Calculated properties

DFT-r2SCAN gives C₂GaMgMn₄ (No. 187) an electrons per atom (filled shells, C 2p) of 3.4 and a band centre from the Fermi level (filled shells, C 2p) of -5.30 eV.